L12 ScAl3 (space group Pm-3m), holes
functional: r²SCAN + spin-orbit coupling
remark: The undoped crystal's own electrons and holes change the coefficient by 10 μV/K or more up to 10²¹ per cm³ at 300 K, up to 10²¹ at 600 K and up to 10²¹ at 900 K, and the second set's often at heavier doping and lower temperature too. Those values hang on the overlap, and on giving electrons and holes the same relaxation time. r2SCAN can close a real gap. HSE06 gives these bands no gap
largest ratio of power factor to scattering time at 300 K: 0.058 ×10¹⁰ W/(m K² s)
largest ratio of power factor to scattering time at 600 K: 0.26 ×10¹⁰ W/(m K² s)
largest ratio of power factor to scattering time at 900 K: 0.43 ×10¹⁰ W/(m K² s)

CdGa4As4Se (space group R3m), electrons
functional: HSE06 + spin-orbit coupling
maximum S²σ/τ at 300 K for abs(S) ≥ 100 μV/K: 0.98 ×10¹⁰ W/(m K² s)
maximum S²σ/τ at 600 K for abs(S) ≥ 100 μV/K: 2.7 ×10¹⁰ W/(m K² s)

tetragonal Y2Hf2O5Se2 (space group I4/mmm), electron transport
functional: HSE06 + spin-orbit coupling
largest ratio of power factor to scattering time at 300 K: 6.9 ×10¹⁰ W/(m K² s)
largest ratio of power factor to scattering time at 600 K: 20 ×10¹⁰ W/(m K² s)
largest ratio of power factor to scattering time at 900 K: 34 ×10¹⁰ W/(m K² s)

monoclinic PdGeSeS2 (space group C2/m), valence-band holes
functional: r²SCAN + spin-orbit coupling
remark: The undoped crystal's own electrons and holes change the coefficient by 10 μV/K or more up to 10¹⁸ per cm³ at 900 K, and the second set's often at heavier doping and lower temperature too. Those values hang on the gap, and on giving electrons and holes the same relaxation time. r2SCAN usually makes a gap too narrow
maximum S²σ/τ at 300 K for abs(S) ≥ 100 μV/K: 4.9 ×10¹⁰ W/(m K² s)

keatite (SiO2) (space group P43212), electrons
functional: HSE06 + spin-orbit coupling
largest ratio of power factor to scattering time at 300 K: 3.0 ×10¹⁰ W/(m K² s)
largest ratio of power factor to scattering time at 600 K: 8.4 ×10¹⁰ W/(m K² s)
largest ratio of power factor to scattering time at 900 K: 16 ×10¹⁰ W/(m K² s)

Sb8Se9S3 (space group P-1), holes
functional: HSE06
largest ratio of power factor to scattering time at 300 K: 10 ×10¹⁰ W/(m K² s)
largest ratio of power factor to scattering time at 600 K: 18 ×10¹⁰ W/(m K² s)
largest ratio of power factor to scattering time at 900 K: 22 ×10¹⁰ W/(m K² s)

monoclinic LaBi5O9 (space group Cm), valence-band holes
functional: r²SCAN + spin-orbit coupling
remark: The undoped crystal's own electrons and holes change the coefficient by 10 μV/K or more up to 10¹⁸ per cm³ at 900 K, and the second set's often at heavier doping and lower temperature too. Those values hang on the gap, and on giving electrons and holes the same relaxation time. r2SCAN usually makes a gap too narrow. HSE06 gives these bands a gap of 2.06 eV
largest ratio of power factor to scattering time at 300 K: 9.5 ×10¹⁰ W/(m K² s)
largest ratio of power factor to scattering time at 600 K: 11 ×10¹⁰ W/(m K² s)
largest ratio of power factor to scattering time at 900 K: 13 ×10¹⁰ W/(m K² s)

delafossite CuTaN2, valence-band holes
functional: HSE06 + spin-orbit coupling
largest ratio of power factor to scattering time at 300 K: 42 ×10¹⁰ W/(m K² s)
largest ratio of power factor to scattering time at 600 K: 96 ×10¹⁰ W/(m K² s)
largest ratio of power factor to scattering time at 900 K: 130 ×10¹⁰ W/(m K² s)

orthorhombic Ba2SrCaSb2O (space group Immm), electron transport
functional: r²SCAN + spin-orbit coupling
remark: The undoped crystal's own electrons and holes change the coefficient by 10 μV/K or more up to 10¹⁸ per cm³ at 900 K, and the second set's often at heavier doping and lower temperature too. Those values hang on the gap, and on giving electrons and holes the same relaxation time. r2SCAN usually makes a gap too narrow. HSE06 gives these bands a gap of 0.76 eV
largest ratio of power factor to scattering time at 300 K: 2.6 ×10¹⁰ W/(m K² s)
largest ratio of power factor to scattering time at 600 K: 6.8 ×10¹⁰ W/(m K² s)
largest ratio of power factor to scattering time at 900 K: 12 ×10¹⁰ W/(m K² s)

trigonal ZrCu2P2 (space group P-3m1), electron transport
functional: r²SCAN + spin-orbit coupling
remark: The undoped crystal's own electrons and holes change the coefficient by 10 μV/K or more up to 10²¹ per cm³ at 300 K, up to 10²¹ at 600 K and up to 10²¹ at 900 K, and the second set's often at heavier doping and lower temperature too. Those values hang on the overlap, and on giving electrons and holes the same relaxation time. r2SCAN can close a real gap. HSE06 gives these bands no gap
largest ratio of power factor to scattering time at 300 K: 0.35 ×10¹⁰ W/(m K² s)
largest ratio of power factor to scattering time at 600 K: 1.2 ×10¹⁰ W/(m K² s)
largest ratio of power factor to scattering time at 900 K: 2.4 ×10¹⁰ W/(m K² s)

As2SeS2 (space group P21/c), holes
functional: HSE06 + spin-orbit coupling
largest ratio of power factor to scattering time at 300 K: 11 ×10¹⁰ W/(m K² s)
largest ratio of power factor to scattering time at 600 K: 23 ×10¹⁰ W/(m K² s)

GaAlSb2 (space group R3m), electrons
functional: HSE06 + spin-orbit coupling
largest ratio of power factor to scattering time at 300 K: 8.1 ×10¹⁰ W/(m K² s)
largest ratio of power factor to scattering time at 600 K: 31 ×10¹⁰ W/(m K² s)
largest ratio of power factor to scattering time at 900 K: 65 ×10¹⁰ W/(m K² s)